DFT results

## monoclinic K3CoF6 (P21/c, monoclinic)
r2SCAN+U results
formation energy per atom: -2.75 eV/atom